At the r2SCAN level, rosiaite-type calcium metaantimonate (temperature: 300, carriers: electrons, doping: 19) shows a thermoelectric power factor (PF) anisotropy ratio, best/worst axis, with electron doping optimised for the best axis (AMSET, T = 300 K) of 1.5, a maximum figure of merit zT under electron doping at 300 K using an assumed lattice thermal conductivity of 0.09, a conduction-band deformation potential of 5.9 eV, an electronic dielectric constant supplied to AMSET of 3.4, an ε<sub>static</sub> as supplied to AMSET of 9.0 and an effective polar phonon frequency in energy units of 59 meV.